First-principles data

Hg₃GeS₄ in P1 by HSE06+D3(BJ) → cell volume 182.0 Å³, number of formula units Z 1
AuAlSe₂ in I-42d by r²SCAN → unit cell volume (16 atoms) 387.4 Å³, volume per atom 24.21 Å³
Nb₃TiGe₂Sn₂ in P3m1 by r²SCAN → volume of the unit cell (Z = 1) 157.4 Å³
Mn₂InB₂ in Cmmm by PBEsol → conventional cell volume 101.6 Å³, number of formula units Z 2
Li₅Cu₉Al₂Si₄ in P3m1 by r²SCAN → cell volume 254.2 Å³, number of formula units Z 1, volume per atom 12.71 Å³
InGa₂Al₃Sb₆ in P31m by PBE → unit cell volume 373.0 Å³, number of formula units Z 1
ordered Y₂S₂.₅Te₀.₅ in C2/m by r²SCAN → cell volume (20 atoms) 554.1 Å³
In3AlNAs3 in P3m1 by MACE-MPA-0 (machine-learned potential) → unit-cell volume 192.6 Å³, number of atoms in the cell 8